1. amorphous HfSiO4, Ir on Hf's site: HSE06 hybrid DFT (remark: this method missed its lab check; a learned potential made the glass) site-to-site standard deviation of the vertical transition level (+1 → 0) relative to the valence band maximum 0.51 eV, site-to-site standard deviation of the vertical transition level (0 → +1) relative to the valence band maximum 0.28 eV, site-to-site standard deviation of the vertical transition level (0 → -1) relative to the valence band maximum 0.29 eV, site-to-site standard deviation of the vertical transition level (-1 → 0) relative to the valence band maximum 0.41 eV, site-to-site standard deviation of the vertical transition level (-2 → -1) relative to the valence band maximum 0.33 eV, site-to-site standard deviation of the vertical transition level (-2 → -3) relative to the valence band maximum 0.42 eV
2. amorphous O-Sr-Ti (20 at.% Sr and 20 at.% Ti, balance O), oxygen self-interstitial: HSE06 hybrid DFT (remark: this method missed its lab check; a learned potential made the glass; only 2 of 6 sites gave a value) site-to-site standard deviation of the vertical transition level (-1 → 0) relative to the valence band maximum 0.17 eV
3. amorphous Si3N4, selenium on the nitrogen site: HSE06 hybrid DFT (remark: this method missed its lab check in oxides; a learned potential made the glass) site-to-site standard deviation of the vertical transition level (+2 → +1) relative to the valence band maximum 0.44 eV, site-to-site standard deviation of the vertical transition level (0 → +1) relative to the valence band maximum 0.79 eV, site-to-site standard deviation of the vertical transition level (0 → -1) relative to the valence band maximum 0.82 eV
4. amorphous In2O3, N on O's site: HSE06 hybrid DFT (remark: this method missed its lab check; a learned potential made the glass; often inside a band) site-to-site standard deviation of the vertical transition level (0 → -1) relative to the valence band maximum 0.30 eV
5. amorphous ZrO2, interstitial B: HSE06 hybrid DFT (remark: this method missed its lab check; a learned potential made the glass) site-to-site standard deviation of the vertical transition level (+1 → +2) relative to the valence band maximum 0.42 eV
6. amorphous O-La-Al (20 at.% La and 20 at.% Al, balance O), silicon on the oxygen site: HSE06 hybrid DFT (remark: this method missed its lab check; a learned potential made the glass; often inside a band) site-to-site standard deviation of the vertical transition level (0 → -1) relative to the valence band maximum 0.10 eV
7. amorphous AlN, H on N's site: HSE06 hybrid DFT (remark: this method missed its lab check in oxides; a learned potential made the glass; only 2 of 6 sites gave a value) site-to-site standard deviation of the vertical transition level (+1 → +2) relative to the valence band maximum 0.04 eV, site-to-site standard deviation of the vertical transition level (+1 → 0) relative to the valence band maximum 0.10 eV
8. amorphous O-Zr-Si (16.7 at.% Zr and 16.7 at.% Si, balance O), oxygen monovacancy: HSE06 hybrid DFT (remark: this method missed its lab check; a learned potential made the glass) site-to-site standard deviation of the vertical transition level (+1 → +2) relative to the valence band maximum 0.86 eV, site-to-site standard deviation of the vertical transition level (0 → +1) relative to the valence band maximum 0.77 eV, site-to-site standard deviation of the vertical transition level (-1 → 0) relative to the valence band maximum 0.14 eV
9. amorphous O-Sc (40 at.% Sc, balance O), interstitial carbon: HSE06 hybrid DFT (remark: this method missed its lab check; a learned potential made the glass; often inside a band) site-to-site standard deviation of the vertical transition level (+2 → +3) relative to the valence band maximum 0.16 eV
10. amorphous O-Al-Mg (28.6 at.% Al and 14.3 at.% Mg, balance O), interstitial nitrogen: HSE06 hybrid DFT (remark: this method missed its lab check; a learned potential made the glass) site-to-site standard deviation of the vertical transition level (+1 → 0) relative to the valence band maximum 0.77 eV, site-to-site standard deviation of the vertical transition level (0 → +1) relative to the valence band maximum 0.24 eV, site-to-site standard deviation of the vertical transition level (-1 → 0) relative to the valence band maximum 0.44 eV, site-to-site standard deviation of the vertical transition level (-2 → -1) relative to the valence band maximum 0.29 eV, site-to-site standard deviation of the vertical transition level (-3 → -2) relative to the valence band maximum 0.43 eV
11. amorphous O-Si (33.3 at.% Si, balance O), interstitial cobalt: HSE06 hybrid DFT (remark: this method missed its lab check; a learned potential made the glass; HSE06 spreads holes too much in silica) site-to-site standard deviation of the vertical transition level (+2 → +1) relative to the valence band maximum 0.32 eV, site-to-site standard deviation of the vertical transition level (+1 → +2) relative to the valence band maximum 0.19 eV, site-to-site standard deviation of the vertical transition level (+1 → 0) relative to the valence band maximum 0.12 eV, site-to-site standard deviation of the vertical transition level (0 → +1) relative to the valence band maximum 0.62 eV
12. amorphous HfAl2O5, I on O's site: HSE06 hybrid DFT (remark: this method missed its lab check; a learned potential made the glass) site-to-site standard deviation of the vertical transition level (-1 → 0) relative to the valence band maximum 0.76 eV
13. amorphous O-La-Hf (18.2 at.% La and 18.2 at.% Hf, balance O), nitrogen on the oxygen site: HSE06 hybrid DFT (remark: this method missed its lab check; a learned potential made the glass) site-to-site standard deviation of the vertical transition level (0 → +1) relative to the valence band maximum 0.29 eV, site-to-site standard deviation of the vertical transition level (0 → -1) relative to the valence band maximum 0.42 eV, site-to-site standard deviation of the vertical transition level (-1 → 0) relative to the valence band maximum 0.38 eV
14. amorphous La2Si2O7, interstitial Mg: HSE06 hybrid DFT (remark: this method missed its lab check; a learned potential made the glass) site-to-site standard deviation of the vertical transition level (+1 → +2) relative to the valence band maximum 0.28 eV, site-to-site standard deviation of the vertical transition level (0 → +1) relative to the valence band maximum 0.99 eV